C14H13N3O7 (space group P-1)
functional: r2SCAN+rVV10
mean atoms-in-molecules (AIM) basin volume for C: 9.7 Å^3
mean atoms-in-molecules (AIM) basin volume for H: 4.9 Å^3
mean atoms-in-molecules (AIM) basin volume for O: 16.1 Å^3
mean atoms-in-molecules (AIM) basin volume for N: 8.6 Å^3

tetragonal Sc3TiCu4 (space group P4/mmm)
functional: GGA-PBEsol
density of states N(E) averaged over approximately EF ± 0.2 eV: 0.853 states/eV per atom
spin polarization around the Fermi energy: 15.68 %
shear modulus (VRH average): 43.56 GPa
VRH Young's modulus: 115.1 GPa
C11: 147.5 GPa
C12: 87.71 GPa

rhombohedral RaSeF6 (space group R-3m)
functional: r²SCAN
computed direct gap Eg^dir: 4.64 eV
computed energy gap including spin-orbit interaction: 4.50 eV

rhombohedral KInS2 (space group R-3m)
functional: r²SCAN
rigidity modulus: 26.7 GPa
E-modulus: 68.1 GPa
Poisson's ratio σ: 0.27
D_calc: 3.77 g/cc
B: 50.1 GPa
universal anisotropy: 0.17

La3TlC (space group Pm-3m)
functional: r²SCAN
V/N: 28.8 Å^3/atom

Ir (space group P63/mmc), (0001) surface, ending in Ir over Ir
functional: r²SCAN
γ_avg: 2.44 J m⁻²
mean surface stress (fxx + fyy)/2 (tension positive): 4.9 N/m

trigonal NbVCTe2 (space group P3m1)
functional: r2SCAN+rVV10
average imaginary part of the interband relative permittivity (800–2500 nm): 26

orthorhombic AgHgSI(0 1 0) slab (space group P212121), 7.6 Å film
functional: TASK
surface ionisation energy: 5.97 eV